Q: What does r²SCAN+U give for Na6Co(SO4)4·4H2O (P-1)?
A: The magnetic polarization J is 0.084 T.

Q: What does r²SCAN give for CaAs2O6 (P63/mcm) (at 600 K)?
A: The median mean free path of heat-carrying phonons is 21 nm, the median group velocity of heat-carrying phonons is 3.8 km/s and the thermal-conductivity-weighted median phonon lifetime is 5.3 ps.

Task: estimate the HSE06 + SOC result for holes in SrTe2F10 (C2/c).
Answer: thermopower at 900 K for a doping level of 1e+18 cm⁻³ 818 μV/K, thermopower at 900 K for a doping level of 1e+19 cm⁻³ 620 μV/K, thermopower at 900 K for a doping level of 1e+20 cm⁻³ 421 μV/K and thermopower at 900 K for a doping level of 1e+21 cm⁻³ 223 μV/K

Q: What does MACE-MPA-0 (machine-learned potential) give for Ce2CoRuSi2 (P-4m2) (remark: without LO-TO splitting)?
A: The highest Γ-point phonon frequency is 330 cm-1.

Task: estimate the r²SCAN result for La2Pd3Ge2 (C2/m).
Answer: ħω_p 3.53 eV, square root of the mean-square Fermi velocity 4.83 ×10⁵ m/s, product of electrical resistivity ρ and carrier mean free path λ 19.8 ×10⁻¹⁶ Ω m², min. plasma freq. 2.29 eV, maximum plasma frequency 4.79 eV and ρλ product along the best axis 11.2 ×10⁻¹⁶ Ω m²

Task: estimate the vdW-DF-cx result for Pd2Pt6Si (Immm).
Answer: DOS near E_F (about ±0.2 eV) 1.054 states/eV per atom

Q: What does HSE give for MgY2Zn (P4/mmm)?
A: The enthalpy of formation is -0.27 eV per atom.

Task: estimate the r²SCAN+rVV10 with HSE06 band edges result for F at the Se position in sphalerite-type CdSe (at the chemical potential limit most favorable to the defect).
Answer: ΔE_f(q = +1) with the Fermi energy at the VBM -0.03 eV, ΔE_f(q = 0) with the Fermi energy at the VBM 1.48 eV and ΔE_f(q = -1) with the Fermi energy at the VBM 3.18 eV

Q: What does r²SCAN give for MoW2 (Cmme) (using the TaW2 cell parameters)?
A: The mean distance to the closest neighbouring atom is 2.771 Å and the average distance from the Mo site to its 14 nearest neighbors is 2.961 Å.

Q: What does r²SCAN give for Zn7Al5 (C2/m)?
A: The unscreened Drude plasma energy is 7.57 eV, the lowest bare plasma energy over all polarisations is 6.61 eV, the ħω of the lowest plasmon is 13.73 eV, the plasmonic figure of merit −ε′/ε″ at 633 nm is 1.7, the absorptance averaged over the solar spectrum in the opaque limit is 13 % and the fraction of daylight transmitted by a 10-nm-thick film is 10 %.

Q: What does HSE give for La2AlCrO6 (C2/m)?
A: The ε_∞ is 4.52, the refraction index is 2.13, the Δn is 0.034, the reflectance in the transparent region below the gap is 0.130 and the electronic contribution to the polarizability is 14.6 Å³ per formula unit.

Task: estimate the r²SCAN result for La2NiSn3 (Pmm2).
Answer: electron occupation of the 5d subshell per lanthanum atom 2.1, lanthanum 5d band centre (filled states only, Fermi level at zero) -2.13 eV, electron occupation of the 4f subshell per lanthanum atom 0.2, lanthanum 4f band centre (filled states only, Fermi level at zero) -1.50 eV, electron occupation of the 3d subshell per nickel atom 9.0 and nickel 3d band centre (filled states only, Fermi level at zero) -1.65 eV

Task: estimate the r²SCAN result for ZnGaAl2 (P4/mmm).
Answer: modulus of the gallium nuclear quadrupole coupling e²Qq/h 9.84 MHz, position of the highest-frequency peak in the gallium NQR spectrum 4.92 MHz, electric field gradient V_zz at Al 0.46 ×10²¹ V/m², Al quadrupolar asymmetry parameter η_Q 0.26, modulus of the aluminum nuclear quadrupole coupling e²Qq/h 1.64 MHz and position of the highest-frequency peak in the aluminum NQR spectrum 0.487 MHz

Q: What does r²SCAN+rVV10 give for C9H11ClCuN6 (Pmn21)?
A: The net magnetic moment μ is 0.00 μB per atom.

Q: What does r²SCAN+rVV10 give for the (001) face of Cd2Sn2As3P (C2)?
A: The surface energy per unit area is 0.72 J/m^2.

Q: What does r²SCAN+rVV10 give for the hexagonal MoP(10-10)/orthorhombic AlTaO4(010) interface?
A: The shortest interatomic distance across the interface is 2.71 Å and the interface dipole Δ is -0.0403 eV.